Simulation summary

Compound & Symmetry & Theory & Remark & Result \\
\hline
mohite (Cu2SnS3) & - & r2SCANh & - & volume of the unit cell (Z = 4) 479.0 Å³ \\
β-SeCl4 & - & BLYP & it relaxed far from the starting structure & unit cell volume 9391 Å³; number of formula units Z 16 \\
tetragonal SrAl2SnO6 & P4/mmm & MACE-MPA-0 (machine-learned potential) & - & cell volume V (10 atoms) 108.6 Å³; volume per atom 10.86 Å³ \\
NiZnSn8 & C222 & r2SCAN meta-GGA & - & conventional cell volume 481.6 Å³; number of formula units Z 2 \\
tetragonal TiMnCo4Zn2 & P4/mmm & DFT (PBEsol) & - & unit cell volume (8 atoms) 90.72 Å³ \\
half-Heusler LuNiBi & - & DFT (PBEsol) & - & unit cell volume (Z = 4) 251.4 Å³ \\
rhombohedral MgZnO2 & R3m & DFT (PBE) & - & unit cell volume (hexagonal axes) 149.6 Å³; number of formula units Z 3; volume per atom 12.47 Å³ \\
Sr2InGe3 & Pnma & r2SCAN meta-GGA & - & unit cell volume (24 atoms) 651.6 Å³ \\
KF & Fm-3m & PBEsol+D3(BJ) & - & cell volume 143.2 Å³; number of formula units Z 4 \\
orthorhombic Li2FeF4 & Cmcm & r2SCAN+U & - & unit-cell volume (Z = 4) 259.8 Å³ \\
monoclinic Zr5VC6 & C2/m & r2SCAN meta-GGA & - & volume of the conventional unit cell (Z = 2) 297.3 Å³ \\
monoclinic Cs2RbPuCl6 & P21/c & r2SCAN+U & - & conventional cell volume 757.2 Å³; number of atoms in the cell 20 \\
pyrochlore Bi2Ru2O7 & - & SevenNet-l3i5 (machine-learned potential) & - & unit cell volume (88 atoms) 1124 Å³; volume per atom 12.77 Å³ \\
tetragonal Ga4P3Bi & I-42m & GFN1-xTB (tight binding) & - & conventional cell volume (16 atoms) 411.5 Å³ \\
rhombohedral Sr3SbO6 & R-3 & r2SCAN meta-GGA & - & volume of the conventional unit cell (hexagonal axes, Z = 3) 463.8 Å³; volume per atom 15.46 Å³ \\
orthorhombic Mo4N3 & Imm2 & r2SCAN meta-GGA & - & conventional cell volume 153.3 Å³; number of atoms in the cell 14 \\